## C₁₆H₁₄N₂O₄Pb (space group No. 15)
r²SCAN+rVV10 results
E_form: -0.3 eV/atom